Simulation summary

Compound & Space group & Method & PBEsol coefficient of linear thermal expansion (CLTE) at room temperature, averaged over the three axes [ppm/K] & Average linear thermal expansion coefficient from 300 to 1000 K calculated with PBEsol [ppm/K] & PBEsol Grüneisen parameter γ at room temperature & Isochoric thermal pressure coefficient at room temperature calculated with the PBEsol functional [MPa/K] \\
\hline
orthorhombic Pt₂NiMo₃ & Pmma, orthorhombic & PBEsol, quasi-harmonic to first order & 7.0 & 7.4 & 2.16 & 6.02 \\